First-principles data

| Crystal | Symmetry | Method | Result |
|---|---|---|---|
| tetragonal Al4BaSb2O12 | I4/m | r²SCAN | highest infrared-active longitudinal optical mode frequency 844 cm-1 |
| orthorhombic GaCu5La6 | Cmmm | r²SCAN | reflectivity at 450 nm 54 %; reflectivity at 550 nm 55 %; reflectivity at 633 nm 55 %; reflectivity at 650 nm 55 % |